germanium(IV) oxide (I4/mcm) (gap: G0W0) was studied in the Bethe-Salpeter equation (on r2SCAN's bands, from G0W0's gap), where its calculated photon energy of the first bright exciton (counted from G0W0's gap) equals 5.24 eV.
Within the Bethe-Salpeter equation (on r2SCAN's bands, from G0W0's gap), B1 F5 In2 (P-1) (gap: G0W0) is found to have a calculated photon energy of the first bright exciton (counted from G0W0's gap) of 4.27 eV.
Within the Bethe-Salpeter equation (on r2SCAN's bands, from G0W0's gap), α-LiAlO2 (R-3m) (gap: G0W0) is found to have a calculated photon energy of the first bright exciton (counted from G0W0's gap) of 9.48 eV.
Within the Bethe-Salpeter equation (on r2SCAN's bands, from G0W0's gap), AgReO4 (I41/a) is found to have a calculated photon energy of the first bright exciton (counted from G0W0's gap) of 3.68 eV.
Within the Bethe-Salpeter equation (on r2SCAN's bands, from G0W0's gap), Ba1 N2 Si1 (Cmce) (gap: G0W0) is found to have a calculated photon energy of the first bright exciton (counted from G0W0's gap) of 4.57 eV.
Within the Bethe-Salpeter equation (on r2SCAN's bands, from G0W0's gap), Hf1 K2 Se3 (R-3) (gap: G0W0) is found to have a calculated photon energy of the first bright exciton (counted from G0W0's gap) of 2.99 eV.
Within the Bethe-Salpeter equation (on r2SCAN's bands, from G0W0's gap), Cl1 F6 P1 Sr1 (P4/nmm) (gap: G0W0) is found to have a calculated photon energy of the first bright exciton (counted from G0W0's gap) of 9.05 eV.
Be2 Cl6 Cs1 Na1 (P1) (gap: G0W0) was studied in the Bethe-Salpeter equation (on r2SCAN's bands, from G0W0's gap), where its calculated photon energy of the first bright exciton (counted from G0W0's gap) equals 8.08 eV.
Na2(BF4)(BH4) (P1) (gap: G0W0) was studied in the Bethe-Salpeter equation (on r2SCAN's bands, from G0W0's gap), where its calculated photon energy of the first bright exciton (counted from G0W0's gap) equals 9.00 eV.
Within the Bethe-Salpeter equation (on r2SCAN's bands, from G0W0's gap), cubic BaZrO3 (Pm-3m) (gap: G0W0) is found to have a calculated photon energy of the first bright exciton (counted from G0W0's gap) of 5.16 eV.
Within the Bethe-Salpeter equation (on r2SCAN's bands, from G0W0's gap), Ca1 H3 Li1 (Pm-3m) (gap: G0W0) is found to have a calculated photon energy of the first bright exciton (counted from G0W0's gap) of 4.71 eV.
phase III nitrate of potash was studied in the Bethe-Salpeter equation (on r2SCAN's bands, from G0W0's gap), where its calculated photon energy of the first bright exciton (counted from G0W0's gap) equals 6.68 eV.
Within the Bethe-Salpeter equation (on r2SCAN's bands, from G0W0's gap), Bi1 Cd1 Cl6 Cs1 (P312) is found to have a calculated photon energy of the first bright exciton (counted from G0W0's gap) of 5.03 eV.
As4 B2 O21 Si6 (P3) (gap: G0W0) was studied in the Bethe-Salpeter equation (on r2SCAN's bands, from G0W0's gap), where its calculated photon energy of the first bright exciton (counted from G0W0's gap) equals 6.33 eV.